| formula | space group | case | measured | functional | result |
|---|---|---|---|---|---|
| FeNZr₂ | P6₃/mmc | double counting: fixed, bands: r2scan, kelvin: 600 | - | r2SCAN+DMFT at 600 K with a fixed double counting, paramagnetic | DMFT spectral gap in the paramagnetic state 0.0 eV |
| hexagonal Co₂Ge | - | j: 0.0, double counting: fixed, bands: pbesol, kelvin: 600 | Co2Ge (hexagonal, P63/mmc): band gap 0 eV (metallic, no gap) | PBEsol+DMFT at 600 K with J = 0 eV and a fixed double counting, paramagnetic | DMFT spectral gap in the paramagnetic state 0.0 eV; m*/m_band (DMFT) 1.50; γ_DMFT per f.u. 13.5 mJ/(mol K²); maximum single-axis long-lived local moment of the paramagnetic phase from DMFT 0.20 μB; largest equal-time local moment ⟨m_z²⟩^(1/2) from dynamical mean-field theory (DMFT) 1.29 μB |
| BCo₂Ta | P2₁/c | - | - | PBEsol+DMFT at 600 K with a fixed double counting, paramagnetic | DMFT spectral gap in the paramagnetic state 0.0 eV; m*/m_band (DMFT) 1.39; γ_DMFT per f.u. 11.4 mJ/(mol K²); largest equal-time local moment ⟨m_z²⟩^(1/2) from dynamical mean-field theory (DMFT) 1.47 μB; maximum single-axis long-lived local moment of the paramagnetic phase from DMFT 0.27 μB |
| C₂MnNb | R3̄m | double counting: fixed, bands: pbesol, kelvin: 600 | - | PBEsol+DMFT at 600 K with a fixed double counting, paramagnetic | DMFT spectral gap in the paramagnetic state 0.0 eV; maximum single-axis long-lived local moment of the paramagnetic phase from DMFT 1.70 μB; largest equal-time local moment ⟨m_z²⟩^(1/2) from dynamical mean-field theory (DMFT) 2.39 μB |
| Fe₄Sb₄Ti₃V | I4̄2m | - | - | PBEsol+DMFT at 600 K with a fixed double counting, paramagnetic | DMFT spectral gap in the paramagnetic state 0.0 eV; m*/m_band (DMFT) 1.85; γ_DMFT per f.u. 95.1 mJ/(mol K²); largest equal-time local moment ⟨m_z²⟩^(1/2) from dynamical mean-field theory (DMFT) 1.91 μB; maximum single-axis long-lived local moment of the paramagnetic phase from DMFT 0.80 μB |
| Pd7Se4 | P21212 | - | - | PBEsol+DMFT at 600 K with a fixed double counting, paramagnetic | DMFT spectral gap in the paramagnetic state 0.0 eV; m*/m_band (DMFT) 1.09; γ_DMFT per f.u. 12.9 mJ/(mol K²); largest equal-time local moment ⟨m_z²⟩^(1/2) from dynamical mean-field theory (DMFT) 0.81 μB; maximum single-axis long-lived local moment of the paramagnetic phase from DMFT 0.05 μB |
| Fe₃GaZr₂ | P6₃/mmc | - | - | r2SCAN+DMFT at 600 K with a fixed double counting, paramagnetic | DMFT spectral gap in the paramagnetic state 0.0 eV; maximum single-axis long-lived local moment of the paramagnetic phase from DMFT 1.07 μB |
| Co₃RuSc₄ | P4/mmm | double counting: fixed, kelvin: 600 | - | r2SCAN+DMFT at 600 K with a fixed double counting, paramagnetic | DMFT spectral gap in the paramagnetic state 0.0 eV; m*/m_band (DMFT) 1.25; maximum single-axis long-lived local moment of the paramagnetic phase from DMFT 0.14 μB; largest equal-time local moment ⟨m_z²⟩^(1/2) from dynamical mean-field theory (DMFT) 1.38 μB |
| Fe₁₆Sc₆Si₇ | I4/mmm | double counting: fixed, bands: pbesol, kelvin: 600 | - | PBEsol+DMFT at 600 K with a fixed double counting, paramagnetic | DMFT spectral gap in the paramagnetic state 0.0 eV; m*/m_band (DMFT) 2.08; γ_DMFT per f.u. 197.9 mJ/(mol K²); maximum single-axis long-lived local moment of the paramagnetic phase from DMFT 1.05 μB; largest equal-time local moment ⟨m_z²⟩^(1/2) from dynamical mean-field theory (DMFT) 2.01 μB |
| InRu2O6 | P42/mnm | j: 1.0, double counting: following, bands: r2scan, kelvin: 600 | - | r2SCAN+DMFT at 600 K with J = 1 eV, paramagnetic | DMFT spectral gap in the paramagnetic state 0.0 eV; maximum single-axis long-lived local moment of the paramagnetic phase from DMFT 2.03 μB; largest equal-time local moment ⟨m_z²⟩^(1/2) from dynamical mean-field theory (DMFT) 2.42 μB |
| CaCoN | P42/mmc | double counting: following, bands: r2scan, kelvin: 600 | - | r2SCAN+DMFT at 600 K, paramagnetic | DMFT spectral gap in the paramagnetic state 0.0 eV; maximum single-axis long-lived local moment of the paramagnetic phase from DMFT 1.30 μB; largest equal-time local moment ⟨m_z²⟩^(1/2) from dynamical mean-field theory (DMFT) 1.76 μB |
| Al₉Fe₂ | P2₁/c | double counting: fixed, bands: pbesol, kelvin: 600 | - | PBEsol+DMFT at 600 K with a fixed double counting, paramagnetic | DMFT spectral gap in the paramagnetic state 0.0 eV; m*/m_band (DMFT) 1.17; γ_DMFT per f.u. 17.0 mJ/(mol K²); long-lived local magnetic moment (DMFT) 0.20 μB; largest equal-time local moment ⟨m_z²⟩^(1/2) from dynamical mean-field theory (DMFT) 1.61 μB |